Simulation summary

| Formula | Symmetry | Case | Method | Longest Sc bond length in the first coordination shell [angstrom] | Lattice strain perpendicular to the (001) planes [%] |
|---|---|---|---|---|---|
| Sc6 Se1 Te1 | Amm2, No. 38 | (001) plane strained biaxially by +1% | DFT-r2SCAN | 3.404 | -0.662 |